First-principles data

Q: What does r2SCAN give for Sr-hardystonite (Sr2ZnSi2O7) (at 300 K)?
A: The 50% quantile of the κL-weighted phonon frequency distribution is 47 cm-1 and the 90% quantile of the κL-weighted phonon frequency distribution is 160 cm-1.

Task: estimate the r2SCAN result for Na3VO3S in R3c (at 300 K).
Answer: lattice thermal conductivity κL in the a direction 1.1 W m⁻¹ K⁻¹, lattice contribution to the b-axis thermal conductivity 1.1 W m⁻¹ K⁻¹ and lattice thermal conductivity along the c axis 1.4 W m⁻¹ K⁻¹

Q: What does r2SCAN give for AgMgPO4 in I-4 (at 300 K)?
A: The median heat-carrier MFP is 27 nm, the κ-weighted median phonon speed is 2.0 km s⁻¹ and the median heat-carrier lifetime is 10 ps.

Task: estimate the HSE06 result for the ZnSnSb2(110)/CuAlTe2(110) heterointerface, fit 3 (remark: this method missed its lab check).
Answer: valence band offset ΔEv (positive if lower in CuAlTe2) 0.63 eV and conduction band offset ΔEc (positive if lower in CuAlTe2) -1.12 eV

Q: What does r2SCAN give for Pt3Ga2Bi in Cmcm?
A: The σ_abs/V for a small spherical nanoparticle in water at λ = 400–700 nm is 17 μm²/μm³ and the σ_abs/V for a small spherical nanoparticle in water at λ = 700–1350 nm is 4.7 μm²/μm³.

Task: estimate the r2SCAN result for Cu5Au in Cm.
Answer: 3d-projected local density of states at the Fermi level per eV per copper atom 0.097 and 5d-projected local density of states at the Fermi level per eV per gold atom 0.093

Task: estimate the r²SCAN+rVV10 result for KAuThTe3 in Cmcm.
Answer: distance to the convex hull 0.0 meV atom⁻¹, cohesive energy Ec 4.25 eV per atom, mass density 7.14 g/cm^3 and spin-orbit-corrected formation energy per atom -1.140 eV per atom

Task: estimate the r2SCAN result for Y2Au2Sn in P42/mnm.
Answer: per-atom electron population of the occupied Sn(5p) states 3.0 and mean energy of the filled tin 5p states measured from the Fermi level -2.68 eV

Q: What does r2SCAN give for K2Ag5In4 in Fmmm?
A: The Ep,mid/Ep,max of the three principal plasma energies is 0.79, the solar absorptivity of a planar surface is 37 %, the visible light transmission (VLT) at 10 nm film thickness is 28 %, the LSPR quality factor −ε′/ε″ (λ = 633 nm) is 0.53, the optical reflectance for 633 nm light is 64 % and the reflectance difference between polarizations at 633 nm is 16 points.

Task: estimate the r2SCAN result for LuPdGa in Pnma.
Answer: enthalpy of formation -0.92 eV per atom

Q: What does r²SCAN+rVV10 give for CsBiSeS in R3m?
A: The density-of-states mass of conduction electrons is 0.33 mₑ, the Nc at 300 K is 4.7e+18 cm⁻³, the energy separation to the next conduction band is 1.32 eV, the valence-band hole effective mass is 1.0 mₑ, the hole DOS mass mdh is 5.2 mₑ and the NV (300 K) is 3e+20 cm⁻³.

Task: estimate the r2SCAN result for Y2InSi2 in P4/mbm (remark: metallic, and in good metals electrons carry most of the heat).
Answer: ratio of bulk to shear moduli (K/G) 1.51, longitudinal sound velocity vL 5.26 km s⁻¹, speed of sound (transverse waves) 3.12 km s⁻¹, average elastic wave velocity vm 3.45 km s⁻¹, Debye temperature TD 368 K and κph,min 0.82 W m⁻¹ K⁻¹

Task: estimate the r²SCAN+U result for Na2PbNpF8 in Pmmm.
Answer: distance to the convex hull 26 meV atom⁻¹ and mass density 5.98 g/cm^3

Q: What does r2SCAN give for SrSc2Mg9 in R-3m?
A: The elastic tensor component C11 is 76.1 GPa, the elastic tensor component C12 is 22.2 GPa, the elastic tensor component C13 is 19.3 GPa, the elastic tensor component C33 is 76.5 GPa, the elastic tensor component C44 is 26.3 GPa and the elastic tensor component C14 is 2.8 GPa.

Task: estimate the r²SCAN+rVV10 result for melt-quenched amorphous Si34.1Zr2.2O45.9N17.8 (remark: a learned potential made the glass).
Answer: electronic dielectric constant 2.78 and static dielectric constant ε0 5.52

Task: estimate the r2SCAN result for K4IO6 in R-3c.
Answer: magnetic moment 0.09 μ_B/atom

Q: What does r2SCAN give for YNi in Cmcm?
A: The 4d-projected local density of states at the Fermi level per eV per yttrium atom is 0.79 and the 3d-projected local density of states at the Fermi level per eV per nickel atom is 0.37.

Q: What does HSE06 give for Ba3Ru2OsO9 in R-3m?
A: The calculated band-gap energy is 0.68 eV.

Q: What does r2SCAN give for a neutral nickel monovacancy (V_Ni) in ErNiC2 in Amm2 (Ni-rich)?
A: The ΔEf without atomic relaxation is 2.20 eV and the ΔM_tot (excluding 4f moments) is 0.0 μ_B.

Q: What does r²SCAN+rVV10 give for Na2PaSnTe4 in P2/m?
A: The per-atom electron population of the occupied Te(5s) states is 1.7, the normalized first moment of the occupied Te 5s projected density of states about the VBM is -11.50 eV, the per-atom electron population of the occupied Te(5p) states is 4.6 and the normalized first moment of the occupied Te 5p projected density of states about the VBM is -2.99 eV.

Task: estimate the r2SCAN result for Mg2Co in Fddd.
Answer: magnetic moment 0.36 μ_B/atom

Q: What does r2SCAN give for K3InBr4(100) in I4/mmm (13.1 Å film)?
A: The VBM depth below vacuum is 4.74 eV.

Task: estimate the r2SCAN result for Fr2AgBiF6 in Fm-3m.
Answer: per-atom electron population of the occupied F(2p) states 5.7 and normalized first moment of the occupied F 2p projected density of states about the VBM -3.96 eV

Q: What does r2SCAN give for YPd4Ga6 in P-6m2?
A: The ρλ figure of merit along the worst transport axis is 18.2 ×10⁻¹⁶ Ω m².